First-principles data

crystal	symmetry	system	theory	result	measured
KSbO2	C2/c	gap: HSE06, wavelength: 589, thickness: 500	an independent-particle absorption spectrum (r2SCAN, shifted to HSE06's gap)	calculated absorption onset offset E_onset − Eg 0.60 eV; difference in optical absorption threshold between polarizations 0.76 eV; absorption coefficient at 589 nm 0.00 per μm; maximum theoretical power conversion efficiency (PCE) of a solar absorber layer 500 nm thick 2.8 %; refractive index at 589 nm 2.02; double refraction for 589 nm light 0.219	-
CaZn2P2	P-3m1	gap: HSE06, wavelength: 589, thickness: 500	an independent-particle absorption spectrum (r2SCAN, shifted to HSE06's gap)	calculated absorption onset offset E_onset − Eg 1.10 eV; difference in optical absorption threshold between polarizations 0.18 eV; absorption coefficient at 589 nm 0.11 per μm; maximum theoretical power conversion efficiency (PCE) of a solar absorber layer 500 nm thick 7.6 %; refractive index at 589 nm 3.38; double refraction for 589 nm light 0.015	-
TlAu(CN)4	C2/m	gap: own, wavelength: 589, thickness: 500	r²SCAN	calculated absorption onset offset E_onset − Eg 0.20 eV; calculated Kane energy EP of the lowest direct interband transition 0.90 eV; difference in optical absorption threshold between polarizations 0.73 eV; absorption coefficient at 589 nm 0.00 per μm; maximum theoretical power conversion efficiency (PCE) of a solar absorber layer 500 nm thick 0.0 %; refractive index at 589 nm 1.85	-
tetragonal zircon BiVO4	No. 141	gap: own, wavelength: 589, thickness: 500	r²SCAN	calculated absorption onset offset E_onset − Eg 0.00 eV; calculated Kane energy EP of the lowest direct interband transition 2.18 eV; refractive index at 589 nm 2.58; double refraction for 589 nm light 0.383	BiVO4 (phase not stated): refractive index = 2.45 (at 670 nm, mean index)
monoclinic SnWO4	No. 14	gap: G0W0, wavelength: 589, thickness: 500	an independent-particle absorption spectrum (r2SCAN, shifted to G0W0's gap)	calculated absorption onset offset E_onset − Eg 0.03 eV; refractive index at 589 nm 2.35; double refraction for 589 nm light 0.150	-
rhombohedral Li2Mg2S3	No. 166	gap: HSE06, wavelength: 589, thickness: 500	an independent-particle absorption spectrum (r2SCAN, shifted to HSE06's gap)	calculated absorption onset offset E_onset − Eg 0.27 eV; refractive index at 589 nm 2.21; double refraction for 589 nm light 0.004	-
trigonal Na2HfF6	No. 162	gap: HSE06, wavelength: 589, thickness: 500	an independent-particle absorption spectrum (r2SCAN, shifted to HSE06's gap)	calculated absorption onset offset E_onset − Eg 0.09 eV; refractive index at 589 nm 1.43; double refraction for 589 nm light 0.003	-
orthorhombic K2PtP2	No. 63	gap: HSE06, wavelength: 589, thickness: 500	an independent-particle absorption spectrum (r2SCAN+rVV10, shifted to HSE06's gap)	calculated absorption onset offset E_onset − Eg 0.19 eV; difference in optical absorption threshold between polarizations 0.67 eV; absorption coefficient at 589 nm 24.98 per μm; maximum theoretical power conversion efficiency (PCE) of a solar absorber layer 500 nm thick 27.8 %; refractive index at 589 nm 3.21; double refraction for 589 nm light 0.818	-